DFT results

| compound | space group | case | method | remark | result |
|---|---|---|---|---|---|
| MgGaON | No. 29 | - | r²SCAN | - | energy above hull 131 meV/atom; cohesive energy 4.73 eV/atom; density 4.39 g/cm³ |
| Ta2Nb2NiPd | No. 99 | - | DFT-LDA | - | volume 15.5 Å³/atom |
| hexagonal perovskite Ba3LaRu2O9 | - | - | r²SCAN | has imaginary modes | most imaginary phonon frequency -45 cm-1; highest phonon frequency 778 cm-1 |
| La3Ir4Ga2 | C2/m | - | r²SCAN | - | shear modulus 27.7 GPa; Young's modulus 76.9 GPa; Poisson ratio 0.39; density 11.4 g/cm³; hydrostatic bulk modulus 113 GPa; universal anisotropy index 0.46 |
| Bi2AuF12 | No. 2 | - | r2SCAN+rVV10 and HSE06 | - | strongest infrared line 421 cm-1; strongest infrared line's intensity 508 km/mol; total infrared intensity 2474 km/mol; highest polar longitudinal frequency 610 cm-1 |
| Ga2AlSn | No. 166 | - | r²SCAN | - | resistivity times mean free path along worst axis 9.64 ×10⁻¹⁶ Ω m² |
| InZrS2 | No. 164 | - | r²SCAN | - | reflectance (450 nm) 41 %; reflectance (550 nm) 25 %; reflectance (633 nm) 20 %; reflectance (650 nm) 28 % |
| Sr4GeTeI2 | No. 10 | - | GGA-PBEsol | - | shear modulus (Hill average) 14.02 GPa; Young's modulus (Hill average) 35.02 GPa; Poisson's ratio (Hill average) 0.249; longitudinal speed of sound in a polycrystal 3.050 km/s; transverse speed of sound in a polycrystal 1.763 km/s; elastic Debye temperature 174.8 K |
| W2MoGe2Si4 | Fmm2 | - | rev-vdW-DF2 | - | volume 14.3 Å³/atom |
| ScIr2CuB2 | Cmmm | - | PET-OMat-S (machine-learned potential) | - | lowest optical phonon at the zone centre (negative if imaginary) 54.18 cm⁻¹ |
| Mg14ZrSn | P-6m2 | - | r²SCAN | - | wavelength (dip in reflectance) 550 nm; reflectance (dip in reflectance) 74 % |
| ilmenite-type calcium stannate | - | uniaxial strain ε = -2% along [11-20] | rigid-ion Morse (force field) | - | lowest optical phonon at the zone centre (negative if imaginary) 176.1 cm⁻¹ |